First-principles data

W4MoN5 (space group P-6m2) by DFT (PBEsol) => conventional cell volume (10 atoms) 100.5 Å³
TiNbNi$_{2}$Al$_{4}$ (space group Pmm2) by DFT (r2SCAN) => unit cell volume 114.6 Å³, number of atoms in the cell 8
Ba$_{2}$Ca$_{4}$P$_{2}$SbAs (space group I4mm) by DFT (r2SCAN) => volume of the conventional unit cell (20 atoms) 749.5 Å³
Tl$_{2}$CeScTe$_{4}$ (space group P2/m) by r²SCAN+rVV10 => unit cell volume 271.4 Å³, number of formula units Z 1
TaNb$_{2}$P$_{3}$ (space group Fdd2) by BLYP => unit cell volume 804.7 Å³, number of atoms in the cell 48
Sn$_{4}$AlC$_{2}$Se (space group P$\bar{6}$m2) by PET-MAD-S 1.6 (machine-learned potential) => volume of the unit cell (Z = 1) 150.3 Å³
SbBrO$_{2}$F$_{6}$ (space group P2/c) by r²SCAN+rVV10 => unit cell volume 290.6 Å³, number of formula units Z 2, volume per atom 14.53 Å³
BaAuZn$_{2}$Si (space group I4mm) by DFT (r2SCAN) => unit cell volume (Z = 2) 214.0 Å³
Cs15Au16 (space group Pmm2) by DFT (r2SCAN) => volume of the unit cell 1276 Å³, number of formula units Z 1
Ti3RhN (space group Cmcm) by DFT (r2SCAN) => unit cell volume 267.4 Å³, number of formula units Z 4, volume per atom 13.37 Å³
Zr$_{12}$In$_{2}$BiAs (space group Fm$\bar{3}$) by DFT (r2SCAN) => volume of the unit cell 1419 Å³, number of atoms in the cell 64
Hf$_{4}$SiP (space group P4/mcc) by DFT (r2SCAN) => cell volume (Z = 2) 216.8 Å³
BSbO$_{4}$ (space group I4$_{1}$/amd) by SevenNet-l3i5 (machine-learned potential) => unit cell volume (Z = 4) 222.7 Å³, volume per atom 9.278 Å³
GeSi$_{2}$N$_{4}$ (space group P2$_{1}$/m) by PET-OMAD-S (machine-learned potential) => volume of the unit cell 155.2 Å³, number of formula units Z 2, volume per atom 11.09 Å³
CaPt$_{6}$Hg$_{3}$B$_{2}$ (space group P6/mmm) by DFT (r2SCAN) => unit cell volume (Z = 1) 206.4 Å³
alpha-Pb$_{3}$V$_{2}$O$_{8}$ by r²SCAN+rVV10 => volume of the unit cell (Z = 2) 384.0 Å³
PrLaAl$_{2}$Si$_{2}$ (space group Imm2) by PET-OMat-S (machine-learned potential) => unit-cell volume (Z = 2) 270.4 Å³
Sr$_{2}$BaCa$_{3}$N$_{2}$Sb$_{2}$ (space group Fmmm) by r²SCAN+D3(BJ)-ATM => conventional cell volume 1038 Å³, number of formula units Z 4, volume per atom 25.94 Å³
K$_{2}$Cd$_{2}$F$_{4}$BrCl (space group I4mm) by SevenNet-0 (machine-learned potential) => unit cell volume (Z = 2) 474.4 Å³
MgHf$_{3}$CN$_{3}$ (space group Pm$\bar{3}$m) by DFT (r2SCAN) => cell volume V (Z = 1) 92.32 Å³
HgAuTe2 (space group R-3m) by r²SCAN+rVV10 => cell volume V (hexagonal axes, Z = 3) 307.0 Å³
RuCoIrSi6 (space group P3m1) by DFT (PBEsol) => cell volume 127.3 Å³, number of atoms in the cell 9, volume per atom 14.15 Å³
NbTiMoN$_{3}$ (space group Amm2) by PET-OMat-S (machine-learned potential) => cell volume 123.9 Å³, number of formula units Z 2
Ca$_{2}$ZrSnO$_{6}$ (space group P4/mmm) by rigid-ion Morse (force field) => unit-cell volume (Z = 1) 135.3 Å³, volume per atom 13.53 Å³